{"formula": "Mg2Pd", "sg": "P6_222, hexagonal", "xc": "EAM (force field)", "remark": "doubtful: it relaxed to a cell whose proportions differ from the given one's by over 8%", "unit-cell volume [Å³]": 368.3, "number of formula units Z": 6}